{"formula": "Tl₂MnV₂Te₆", "sg": "C2/m", "xc": "r2SCAN+rVV10", "magnetic moment [μB/atom]": 0.65}
{"formula": "B2 ScZn", "sg": "Pm3̄m", "xc": "r²SCAN", "interband ε2 (0.5 eV)": 1.3, "interband ε2 (0.75 eV)": 1.1, "interband ε2 (1 eV)": 3.7, "interband ε2 (1.25 eV)": 16, "interband ε2 (1.5 eV)": 22, "interband ε2 (2 eV)": 17}
{"formula": "HfRu₂PdIn₂", "sg": "P4/mmm", "xc": "r²SCAN", "volume [Å³/atom]": 16.9}
{"formula": "GeTe(100) (Fm3̄m)/KHgF₃(100) (Pm3̄m) interface", "xc": "r2SCAN+rVV10 with HSE06 band edges", "valence offset (film less substrate) [eV]": 1.99, "conduction offset (film less substrate) [eV]": 0.11}
{"formula": "Nb₄VO₁₂", "sg": "P1", "xc": "r2SCAN+U", "elastic constant (C45) [GPa]": 0.3, "elastic constant (C46) [GPa]": -4.9, "elastic constant (C56) [GPa]": -4.6}
{"formula": "YAl", "sg": "Pbcm", "xc": "r²SCAN", "nearest neighbours (Al–Al) [Å]": 2.72, "nearest neighbours (Y–Al) [Å]": 3.07}
{"formula": "YSc₂Mg₅", "sg": "I4/mmm", "xc": "r²SCAN", "site moments (Y) [μB]": -0.06, "site moments (Sc) [μB]": 0.22}
{"formula": "HfTi3N", "sg": "Pm-3m", "xc": "r²SCAN", "magnetic moment [μB/atom]": 0.00}
{"formula": "C₃₀H₂₄N₆", "sg": "P1̄", "xc": "r2SCAN+rVV10", "energy above hull [meV/atom]": 307, "cohesive energy [eV/atom]": 5.14, "density [g/cm³]": 1.26}
{"formula": "CdZn₂O₃", "sg": "P3m1", "xc": "GGA-PBEsol", "lowest optical phonon at the zone centre (negative if imaginary) [cm⁻¹]": 46.95}
{"formula": "InSb-IV", "sg": "Cmcm", "xc": "PBEsol + SOC", "superconducting gap [meV]": 0.20, "gap spread [%]": 31, "London penetration depth [nm]": 43, "coherence length [nm]": 650, "Sommerfeld coefficient with phonon enhancement [mJ/(K² mol of formula units)]": 2.6, "states of both spins at Fermi level [per eV per atom]": 0.35}
{"formula": "KCaInCl₄", "sg": "I4mm", "xc": "HSE", "calculated least direct gap [eV]": 4.38, "calculated band gap with spin-orbit coupling [eV]": 4.34}
{"formula": "ordered Ta₀.₅Nb₀.₅W₂Mo", "sg": "P4̄m2", "xc": "r²SCAN", "elastic constant (C11) [GPa]": 434, "elastic constant (C12) [GPa]": 224, "elastic constant (C13) [GPa]": 171, "elastic constant (C33) [GPa]": 487, "elastic constant (C44) [GPa]": 105, "elastic constant (C66) [GPa]": 154}
{"formula": "LaAl3AmO7", "sg": "P21", "xc": "r²SCAN", "formation energy [eV/atom]": -3.36}
{"formula": "C₁₀H₁₂O₄", "sg": "P1̄", "xc": "r2SCAN+rVV10", "mean Bader basin volume (C) [Å³]": 9.4, "mean Bader basin volume (H) [Å³]": 6.0, "mean Bader basin volume (O) [Å³]": 15.7}
{"formula": "sodium tetrachlorocobaltate", "sg": "Pnma", "xc": "r2SCAN+U", "gap slope with pressure [meV/GPa]": -34.7, "calculated gap slope with log volume [eV]": 0.65, "calculated least direct gap slope with log volume [eV]": 0.65, "log moment slope with log volume": 0.00, "hydrostatic bulk modulus [GPa]": 18.8}
{"formula": "CrTiAsO6", "sg": "P-31c", "case": "at 600 K", "xc": "r2SCAN+U", "lattice thermal conductivity within one 100 nm grain (a) [W/(m K)]": 5.0, "lattice thermal conductivity within one 100 nm grain (b) [W/(m K)]": 5.0, "lattice thermal conductivity within one 100 nm grain (c) [W/(m K)]": 4.5}
{"formula": "RbK₂Ag₃Bi₂", "sg": "R3̄m", "xc": "r2SCAN+rVV10", "energy above hull [meV/atom]": 0.0, "cohesive energy [eV/atom]": 2.48, "density [g/cm³]": 5.92, "formation energy with spin-orbit coupling [eV/atom]": -0.310}
{"formula": "Pt₅SnGe", "sg": "P4/mmm", "xc": "r²SCAN", "reflectance (450 nm) [%]": 60, "reflectance (550 nm) [%]": 59, "reflectance (633 nm) [%]": 62, "reflectance (650 nm) [%]": 63}
{"formula": "Mn₂CoZn", "sg": "Pm3̄m", "xc": "r²SCAN", "magnetic moment [μB/atom]": 2.15}
{"formula": "Rh₂Pd₃Pt₃", "sg": "Pmmm", "xc": "r²SCAN", "electrons per atom (filled shells, Rh 4d)": 8.2, "band centre from the Fermi level (filled shells, Rh 4d) [eV]": -2.45, "electrons per atom (filled shells, Pd 4d)": 9.2, "band centre from the Fermi level (filled shells, Pd 4d) [eV]": -3.05, "electrons per atom (filled shells, Pt 5d)": 8.9, "band centre from the Fermi level (filled shells, Pt 5d) [eV]": -3.40}
{"formula": "α-beryllium chloride", "sg": "Ibam", "xc": "HSE", "calculated least direct gap [eV]": 8.06}
{"formula": "Sr₂TaN₃", "sg": "C2/c", "case": "Va_N, site 8f at 0.17 0.34 0.37", "xc": "DD-RSH-CAM", "remark": "further charges may be stable", "transition level above valence band (+3/+2) [eV]": 0.05, "transition level below conduction band (+3/+2) [eV]": 3.95, "transition level above valence band (+2/+1) [eV]": 1.24, "transition level below conduction band (+2/+1) [eV]": 2.76, "transition level above valence band (+1/0) [eV]": 3.02, "transition level below conduction band (+1/0) [eV]": 0.98}
{"formula": "sinoite (disilicon dinitride oxide)", "case": "F_O–P_Si", "xc": "HSE", "remark": "the host may rearrange around F_O(0)", "binding energy (positive if they attract) (between neutral defects) [eV]": 4.32}